We ran r2SCAN meta-GGA on TaMnRuGe [No. 216] and found that its average partial charge on tantalum by Bader partitioning is 1.19 e, its average partial charge on manganese by Bader partitioning is -0.05 e, its average partial charge on ruthenium by Bader partitioning is -0.99 e and its average partial charge on germanium by Bader partitioning is -0.14 e.

We ran r2SCAN meta-GGA on Ca4UN4 [No. 12] and found that its average partial charge on calcium by Bader partitioning is 1.37 e, its average partial charge on uranium by Bader partitioning is 2.31 e and its average partial charge on nitrogen by Bader partitioning is -1.82 e.

When NiPt3Zn4 [I4/mmm] is calculated with r2SCAN meta-GGA, the average partial charge on nickel by Bader partitioning is -0.02 e, the average partial charge on platinum by Bader partitioning is -0.76 e and the average partial charge on zinc by Bader partitioning is 0.57 e.

We ran r2SCAN meta-GGA on HfPtCu [I4mm] and found that its average partial charge on hafnium by Bader partitioning is 1.80 e, its average partial charge on platinum by Bader partitioning is -1.47 e and its average partial charge on copper by Bader partitioning is -0.33 e.

We ran r2SCAN+rVV10 on Ba4TeSeS2 [No. 10] and found that its average partial charge on barium by Bader partitioning is 1.44 e, its average partial charge on tellurium by Bader partitioning is -1.38 e, its average partial charge on selenium by Bader partitioning is -1.44 e and its average partial charge on sulfur by Bader partitioning is -1.47 e.

We ran r2SCAN+rVV10 on ordered MoTe0.5Se1.5 [No. 6] and found that its average partial charge on molybdenum by Bader partitioning is 0.96 e, its average partial charge on tellurium by Bader partitioning is -0.24 e and its average partial charge on selenium by Bader partitioning is -0.56 e.

When MgRh2Sb [I4/mmm] is calculated with r2SCAN meta-GGA, the average partial charge on magnesium by Bader partitioning is 1.62 e, the average partial charge on rhodium by Bader partitioning is -0.92 e and the average partial charge on antimony by Bader partitioning is 0.22 e.

We ran r2SCAN+rVV10 on La4Cu3Sb8 [I-42m] and found that its average partial charge on lanthanum by Bader partitioning is 1.51 e, its average partial charge on copper by Bader partitioning is -0.18 e and its average partial charge on antimony by Bader partitioning is -0.69 e.

We ran r2SCAN meta-GGA on Mg5In4Sn [P4/mmm] and found that its average partial charge on magnesium by Bader partitioning is 1.43 e, its average partial charge on indium by Bader partitioning is -1.43 e and its average partial charge on tin by Bader partitioning is -1.42 e.

When Co2Rh2Pt [No. 12] is calculated with r2SCAN meta-GGA, the average partial charge on cobalt by Bader partitioning is 0.45 e, the average partial charge on rhodium by Bader partitioning is -0.16 e and the average partial charge on platinum by Bader partitioning is -0.58 e.

When C9H11Cl3N2O3 [P-1] is calculated with r2SCAN+rVV10, the average partial charge on carbon by Bader partitioning is 0.58 e, the average partial charge on hydrogen by Bader partitioning is 0.14 e, the average partial charge on oxygen by Bader partitioning is -1.21 e, the average partial charge on nitrogen by Bader partitioning is -1.32 e and the average partial charge on chlorine by Bader partitioning is -0.17 e.

We ran r2SCAN meta-GGA on CaRuPF [No. 129] and found that its average partial charge on calcium by Bader partitioning is 1.60 e, its average partial charge on ruthenium by Bader partitioning is -0.17 e, its average partial charge on phosphorus by Bader partitioning is -0.57 e and its average partial charge on fluorine by Bader partitioning is -0.87 e.

When CsRbAuAs [No. 11] is calculated with r2SCAN+rVV10, the average partial charge on cesium by Bader partitioning is 0.71 e, the average partial charge on rubidium by Bader partitioning is 0.74 e, the average partial charge on gold by Bader partitioning is -0.55 e and the average partial charge on arsenic by Bader partitioning is -0.90 e.

When La2MgCo [P4/mmm] is calculated with r2SCAN meta-GGA, the average partial charge on lanthanum by Bader partitioning is 0.89 e, the average partial charge on magnesium by Bader partitioning is -0.42 e and the average partial charge on cobalt by Bader partitioning is -1.37 e.

When C18H12F4MnN2O6 [P-1] is calculated with r2SCAN+rVV10, the average partial charge on nitrogen by Bader partitioning is -1.35 e, the average partial charge on hydrogen by Bader partitioning is 0.27 e, the average partial charge on manganese by Bader partitioning is 1.57 e, the average partial charge on carbon by Bader partitioning is 0.45 e, the average partial charge on oxygen by Bader partitioning is -1.27 e and the average partial charge on fluorine by Bader partitioning is -0.68 e.

We ran r2SCAN+U on CuMgPt2O6 [No. 65] and found that its average partial charge on copper by Bader partitioning is 1.14 e, its average partial charge on magnesium by Bader partitioning is 1.77 e, its average partial charge on platinum by Bader partitioning is 1.62 e and its average partial charge on oxygen by Bader partitioning is -1.02 e.